Computed values

- CuPdMg2 [No. 123]: r²SCAN DOS(E_F) 0.34 per eV per atom
- IrMoV14 [No. 123]: r²SCAN DOS(E_F) 1.26 per eV per atom